Calculated properties

Calculations on RuCo₂Ni₂Al₅ (space group Cm) with PBEsol+DMFT yield an electronic specific heat coefficient of 33.64 mJ/(mol K²).
Calculations on Pt₃Ni (space group Pmmm) with PBEsol+DMFT yield an electronic specific heat coefficient of 22.280 mJ/(mol K²).